First-principles data

Crystal & Symmetry & Method & Remark & Result & expt. \\
\hline
RhMnMg2As2 & Ibam, orthorhombic & r2SCAN & - & bulk modulus B 90 GPa & - \\
ZnPtRh & Pm, monoclinic & r2SCAN & - & nearest-neighbour bond length d(Pt–Zn) 2.60 angstrom; nearest-neighbour bond length d(Rh–Zn) 2.62 angstrom & - \\
NaO2Cl & C2/c & RPA@r²SCAN & doubtful: it includes the strain energy of another functional's geometry & formation enthalpy -0.73 eV atom⁻¹ & formation enthalpy -72.65 kcal/mol, or -0.7876 eV/atom (298 K) \\
Ga16Co3Dy4 & P4/mmm, tetragonal & r2SCAN & - & Bader partial charge averaged over Dy sites 1.41 e; Bader partial charge averaged over Co sites -0.54 e; Bader partial charge averaged over Ga sites -0.25 e & - \\